Simulation summary

trigonal SnS2 (0001) on a trigonal Hf2N2S (0001) substrate
functional: r2SCAN+rVV10
W_sep: 0.562 J m⁻²
shortest interatomic distance across the interface: 2.88 Å
interface dipole potential: -0.657 eV